Computed values

## intermetallic Ir5CoAl4 (P4/mmm), -1% (001) biaxial strain
PBEsol+DMFT results
max. long-lived d moment (PM state): 1.829 Bohr magnetons
largest unscreened (instantaneous) d-shell local moment: 2.021 Bohr magnetons

## intermetallic W2Mo (Cmcm), (001) face, 4.5 Å thick layer
PBEsol+DMFT results
max. long-lived d moment (PM state): 0.092 Bohr magnetons
largest unscreened (instantaneous) d-shell local moment: 1.759 Bohr magnetons
m*/m_band: 1.038